DFT results

When scheelite WCaO$_{4}$ is calculated with PET-OMAD-S (machine-learned potential), the unit cell volume is 307.3 Å³ and the number of atoms in the cell is 24.
We ran HISS on TiNiAl (P63/mmc) and found that its cell volume V (Z = 2) is 80.57 Å³.
We ran hybrid DFT (HSE06) on Cu$_{3}$SbS$_{4}$ (P$\bar{4}$3m) and found that its volume of the conventional unit cell (Z = 1) is 157.3 Å³.
When rock salt SnSe is calculated with PET-OMAD-S (machine-learned potential), the unit cell volume (8 atoms) is 210.2 Å³.
We ran DFT (LDA) on CoNi2Ga (P4/mmm) and found that its cell volume is 42.53 Å³ and its number of atoms in the cell is 4.
We ran SCAN on AlH$_{2}$F (P4/mmm) and found that its unit cell volume is 40.67 Å³, its number of atoms in the cell is 4 and its volume per atom is 10.17 Å³.
When Ga$_{3}$PAsN (Imm2) is calculated with optB88-vdW, the volume of the conventional unit cell is 218.7 Å³, the number of formula units Z is 2 and the volume per atom is 18.23 Å³.
We ran DFT (r2SCAN) on BeB$_{2}$C$_{2}$ (P$\bar{3}$m1) and found that its volume of the unit cell (5 atoms) is 39.45 Å³.
When AlCuO$_{2}$ (I$\bar{4}$2d) is calculated with DFT (r2SCAN), the volume of the unit cell is 174.7 Å³ and the number of atoms in the cell is 16.
When C$_{8}$H$_{18}$N$_{2}$O$_{12}$Se$_{2}$V$_{2}$ (P$\bar{1}$) is calculated with r²SCAN+U+rVV10, the cell volume V (44 atoms) is 435.6 Å³.
We ran r²SCAN+rVV10 on C$_{26}$H$_{22}$O$_{10}$ (P$\bar{1}$) and found that its unit cell volume (Z = 1) is 555.6 Å³.
We ran PET-OMat-S (machine-learned potential) on Fe$_{2}$CaSiP (I4mm) and found that its unit cell volume (Z = 2) is 147.3 Å³ and its volume per atom is 14.73 Å³.
When RhAgS$_{2}$ (R$\bar{3}$m) is calculated with DFT (r2SCAN), the volume of the conventional unit cell (hexagonal axes, Z = 3) is 232.0 Å³.
We ran DFT (r2SCAN) on AuPtTi$_{6}$ (Pm$\bar{3}$) and found that its unit cell volume (8 atoms) is 129.5 Å³.
When BeGeAs2 (Pca21) is calculated with DFT (r2SCAN), the unit-cell volume (Z = 8) is 632.3 Å³.
We ran r²SCAN+U on Li3Fe3Mo2O12 (I-4m2) and found that its unit cell volume is 427.6 Å³ and its number of atoms in the cell is 40.
When PdSrCl$_{6}$ (R$\bar{3}$m) is calculated with DFT (PBEsol), the unit-cell volume (hexagonal axes) is 640.6 Å³ and the number of atoms in the cell is 24.
We ran PET-OMAD-S (machine-learned potential) on Al$_{3}$Ga$_{2}$Sc$_{3}$N$_{8}$ (Cmm2) and found that its unit-cell volume is 384.8 Å³ and its number of atoms in the cell is 32.
We ran hybrid DFT (HSE06) on Ni4In2Sn5Bi (P-42m) and found that its unit cell volume (Z = 1) is 244.0 Å³.
We ran r²SCAN+rVV10 on Mg$_{3}$Tl$_{4}$Cl$_{10}$ (I4/mmm) and found that its cell volume (34 atoms) is 861.9 Å³ and its volume per atom is 25.35 Å³.
We ran r²SCAN+rVV10 on Sn5S6 (R-3m) and found that its cell volume (hexagonal axes) is 784.5 Å³ and its number of formula units Z is 3.
When Sr2ZnWO6 (I4/m) is calculated with HSEsol, the unit cell volume (20 atoms) is 243.0 Å³ and the volume per atom is 12.15 Å³.
We ran hybrid DFT (HSE06) on Ti$_{2}$WHfC$_{4}$ (R3m) and found that its volume of the conventional unit cell (hexagonal axes) is 254.5 Å³ and its number of formula units Z is 3.
When Sn$_{2}$Al$_{3}$Cd$_{3}$Li$_{12}$ (R3m) is calculated with DFT (r2SCAN), the unit cell volume (hexagonal axes) is 1036 Å³, the number of formula units Z is 3 and the volume per atom is 17.27 Å³.
When AlBN$_{2}$ (P3m1) is calculated with PET-OMat-S+D3(BJ) (machine-learned potential), the volume of the conventional unit cell is 32.81 Å³, the number of atoms in the cell is 4 and the volume per atom is 8.202 Å³.
When PdNi6 (C2/m) is calculated with DFT (r2SCAN), the volume of the conventional unit cell (14 atoms) is 157.7 Å³ and the volume per atom is 11.26 Å³.
When ScBiO3 (Pm-3m) is calculated with DFT (PBE), the volume of the conventional unit cell is 68.03 Å³, the number of formula units Z is 1 and the volume per atom is 13.61 Å³.
We ran DFT (r2SCAN) on chalcopyrite InCuS$_{2}$ (I$\bar{4}$2d) and found that its cell volume V (Z = 4) is 339.4 Å³.
When cubic double perovskite TaPb$_{2}$ScO$_{6}$ is calculated with MACE-MPA-0 (machine-learned potential), the cell volume (40 atoms) is 554.3 Å³ and the volume per atom is 13.86 Å³.
When Mn$_{4}$NbZr (P$\bar{3}$m1) is calculated with DFT (PBEsol), the unit cell volume is 158.6 Å³ and the number of formula units Z is 2.
We ran r²SCAN+rVV10 on Ta2HS4 (P-6m2) and found that its unit-cell volume is 119.6 Å³, its number of atoms in the cell is 7 and its volume per atom is 17.09 Å³.
We ran hybrid DFT (HSE06) on LiNaIBr (P3m1) and found that its unit cell volume is 137.4 Å³, its number of formula units Z is 1 and its volume per atom is 34.36 Å³.